First-principles data

crystal, symmetry, functional, result
Sc5Hf2Zr4, C2/m, r²SCAN, DOS at the Fermi level 1.22 per eV per atom
film of cubic CaF2(110) on cubic Pr2O3(110), -, r2SCAN+rVV10, work of separation W_sep 1.83 J/m²; shortest interatomic distance across the interface 2.23 Å; dipole-induced potential shift at the interface 0.491 eV